Simulation summary

Compound  Space group  Theory  Result
InAu3Sb  Pmmn  r²SCAN  volume of the conventional unit cell (Z = 2) 214.4 Å³
vacancy-ordered double perovskite Rb2SeBr6  -  SevenNet-0 (machine-learned potential)  volume of the conventional unit cell (36 atoms) 1285 Å³; volume per atom 35.69 Å³
InVO4  Cmmm  GGA-PBEsol  volume of the conventional unit cell (12 atoms) 135.0 Å³; volume per atom 11.25 Å³
Bi4PoTe4Se  Pm, #6  rev-vdW-DF2  volume of the conventional unit cell (Z = 1) 342.5 Å³
Rb2K2Ag2AsP  Pm  N12  volume of the conventional unit cell (8 atoms) 242.3 Å³
Ca2SnO4  I4/mmm, #139  rigid-ion Morse (force field)  volume of the conventional unit cell (14 atoms) 191.8 Å³; volume per atom 13.70 Å³
AgNi2S4  Fd-3m, #227  r²SCAN  volume of the conventional unit cell 952.0 Å³; number of atoms in the cell 56
EuTa2S6  P-1, #2  r²SCAN  volume of the conventional unit cell 423.4 Å³; number of atoms in the cell 18
Sc3RuC4  Immm, #71  r²SCAN  volume of the conventional unit cell 184.0 Å³; number of formula units Z 2
Mn2AgAl3  P4/mmm  PET-OMat-S (machine-learned potential)  volume of the conventional unit cell 85.83 Å³; number of atoms in the cell 6
Ti5Mo  Cmmm  r²SCAN  volume of the conventional unit cell (Z = 2) 202.9 Å³
Mo3Tc  Cmcm  r²SCAN  volume of the conventional unit cell 245.0 Å³; number of atoms in the cell 16
shandite Ni3Sn2S2  -  DFT-LDA  volume of the conventional unit cell (hexagonal axes) 322.2 Å³; number of atoms in the cell 21; volume per atom 15.34 Å³
gamma-FeO(OH)  Cmc21, #36  r²SCAN+U+rVV10  volume of the conventional unit cell (16 atoms) 147.4 Å³; volume per atom 9.210 Å³
Ta2Rh3Au  Pm, #6  r²SCAN+D3(BJ)-ATM  volume of the conventional unit cell (6 atoms) 92.88 Å³
NiVAs2  Pmn21  GGA-PBEsol  volume of the conventional unit cell (8 atoms) 114.6 Å³; volume per atom 14.33 Å³